At the DFT (PBEsol) level, AlAsS4 in #82 shows a volume of the conventional unit cell (Z = 2) of 279.5 Å³ and a volume per atom of 23.29 Å³.
At the PW91 level, hcp Ni shows a conventional cell volume (2 atoms) of 21.80 Å³ and a volume per atom of 10.90 Å³.
According to optB88-vdW, Ga2CO in #156 has a volume of the unit cell (Z = 1) of 52.01 Å³.
According to r2SCAN meta-GGA, Ni2Ti2GeSi in #26 has a conventional cell volume (12 atoms) of 160.0 Å³ and a volume per atom of 13.33 Å³.
At the optPBE-vdW level, 2H-SnS2 in P-3m1 shows a volume of the conventional unit cell of 72.70 Å³ and a number of atoms in the cell of 3.
At the GFN1-xTB (tight binding) level, InAl2P3 in Pmm2 shows a unit cell volume of 276.2 Å³, a number of formula units Z of 2 and a volume per atom of 23.02 Å³.
At the r2SCAN meta-GGA level, NiP in Cmc21 shows a cell volume of 293.8 Å³ and a number of formula units Z of 12.
At the DFT (PBEsol) level, ScCuSnSe2Te in Cmcm shows a unit cell volume (Z = 4) of 550.0 Å³.
At the HSE06 hybrid DFT level, cubic ZrCaO3 in #221 shows a cell volume V (Z = 1) of 69.18 Å³ and a volume per atom of 13.84 Å³.
According to r2SCAN meta-GGA, hafnium phosphide (Hf3P) in #86 has a unit cell volume (Z = 8) of 603.5 Å³.
At the vdW-DF2 level, hexagonal P4O10 in #161 shows a unit cell volume (hexagonal axes, Z = 6) of 1236 Å³.
At the WC level, hafnium iron nickel silicide (HfFeNiSi2) in #119 shows a unit cell volume (10 atoms) of 132.7 Å³.